Computed values

Fm-3m TiN(100) on Fm-3m BaF2(111), fit 3 by r2SCAN+rVV10 (remark: this method failed a lab check: work of separation) => work per unit area to separate the interface into two free surfaces 0.548 J/m^2
Pnma Nb2C(100) on R-3m Bi(01-12) by r2SCAN+rVV10 => work per unit area to separate the interface into two free surfaces 2.22 J/m^2, shortest nearest-neighbour distance across the interface 2.59 Å, Φ(film) − Φ(substrate) -0.541 eV